Calculated properties

According to r2SCAN, Pr2Cu2Cd [C2/m] has a B0 of 58 GPa. According to r2SCAN, Cu2Ni2Co [P-3m1] has a B0 of 196 GPa. At the MACE-MPA-0 (machine-learned potential) level, Sc2Ba2O5 [C2/m] shows a B0 of 75 GPa. At the r2SCAN level, HfCu2SeS2 [C2/m] shows a B0 of 60 GPa. At the PBEsol level, HgFeZr2 [P4/mmm] shows a B0 of 124 GPa. At the r2SCAN level, Pt5GaSn [P4/mmm] shows a B0 of 197 GPa. According to r2SCAN+rVV10, Reuss's bound, as under hydrostatic pressure, CrPdO2 delafossite has a B0 of 182 GPa. At the PET-OMat-S (machine-learned potential) level, Pt2Pd3RuSi3 [Amm2] shows a B0 of 186 GPa. According to PET-MAD-S 1.6 (machine-learned potential), ScTi4Cu [P4/mmm] (remark: doubtful: it relaxed to a cell whose proportions differ from the given one's by over 8%) has a B0 of 89 GPa. According to r2SCAN+rVV10, In3PS3 [Pmn21] has a B0 of 33 GPa. At the r2SCAN level, CuCo3O [Pm-3m] shows a B0 of 180 GPa. According to r2SCAN, Sc4PtZnGa2 [R-3m] has a B0 of 97 GPa. According to r2SCAN+rVV10, GaZnAgS3 [Cm] has a B0 of 75 GPa. According to r2SCAN, Ti4RuAg [P4/mmm] has a B0 of 141 GPa. At the LDA level, LiTaO2 [P63/mmc] shows a B0 of 184 GPa. At the r2SCAN level, Ir2Sc [P63/mmc] shows a B0 of 234 GPa. At the r2SCAN level, InY3 [P63/mmc] shows a B0 of 51 GPa. According to r2SCAN+U, Mn2La2BaO7 [I4/mmm] has a B0 of 154 GPa. According to r2SCAN, CrMn2Ru5 [Cm] has a B0 of 207 GPa. According to PET-OMat-S (machine-learned potential), Al3GaIn2Sb6 [P3m1] has a B0 of 43 GPa. According to r2SCAN, Ir3Rh3Mo2 [Amm2] has a B0 of 332 GPa. At the r2SCAN level, Al4Ba3O9 [P-1] shows a B0 of 84 GPa. Experiment gives InAs (F-43m) a bulk modulus of 60 GPa (zincblende). At the revPBE level, InAs shows a B0 of 45 GPa. According to r2SCAN, AgAl5S8 [F-43m] has a B0 of 92 GPa. At the r2SCAN level, ordered BiIn0.5Ga0.5O3 [P21/c] shows a B0 of 161 GPa. At the PBEsol level, La5Bi3 [P63/mcm] shows a B0 of 55 GPa. At the PET-OMat-S (machine-learned potential) level, ordered AlP0.25As0.75 [P-4m2] shows a B0 of 71 GPa. At the r2SCAN level, ZnPtTi [P63/mmc] shows a B0 of 171 GPa. According to r2SCAN, SnCuPtSc [F-43m] has a B0 of 137 GPa. According to r2SCAN+rVV10, Ta2CSe2 [R-3m] has a B0 of 69 GPa. At the r2SCAN level, Ta2Sr2O7 [Cmcm] shows a B0 of 141 GPa. At the vdW-DF-cx level, matlockite-type PbBrF shows a B0 of 48 GPa.